Simulation summary

Q: What does r2SCAN+rVV10 give for C₁₅H₁₂S₄ (P2₁2₁2)?
A: The energy above the ground-state hull is 175 meV/atom, the cohesive energy of the solid is 4.98 eV/atom and the D_calc is 1.57 g/cm3.

Task: estimate the r2SCAN+rVV10 result for Cs₃Ho₂Br₉ (R3̄c) (remark: 4f levels left out).
Answer: energy above the ground-state hull 0.0 meV/atom and D_calc 4.81 g/cm3

Task: estimate the r²SCAN result for Ag2InF5 (Pnma).
Answer: energy above the ground-state hull 0.0 meV/atom, cohesive energy of the solid 3.58 eV/atom and D_calc 6.62 g/cm3

Task: estimate the r²SCAN result for AgCrZrS₄ (Imma).
Answer: energy above the ground-state hull 6 meV/atom, cohesive energy of the solid 4.60 eV/atom and D_calc 4.38 g/cm3

Task: estimate the r²SCAN result for Ti₃Ni₄As₄ (I4̄2m).
Answer: energy above the ground-state hull 0.0 meV/atom, cohesive energy of the solid 4.78 eV/atom and D_calc 6.56 g/cm3

Task: estimate the r2SCAN+rVV10 result for BaTeO₃ (P2₁/c).
Answer: energy above the ground-state hull 34 meV/atom, cohesive energy of the solid 4.77 eV/atom, D_calc 5.84 g/cm3 and spin-orbit-corrected formation energy per atom -2.109 eV/atom

Task: estimate the r2SCAN+rVV10 result for Ba₂SnBi₂ (Cmc2₁).
Answer: energy above the ground-state hull 36 meV/atom, cohesive energy of the solid 3.48 eV/atom, D_calc 6.80 g/cm3 and spin-orbit-corrected formation energy per atom -0.874 eV/atom

Q: What does r2SCAN+U give for Ba₂GaUO₆ (Fm3̄m)?
A: The energy above the ground-state hull is 0.0 meV/atom and the D_calc is 7.80 g/cm3.